Simulation summary

[r2SCAN+U] orthorhombic SrCu3O4 (space group Pmmm, No. 47): unit cell volume (Z = 1) = 94.88 Å³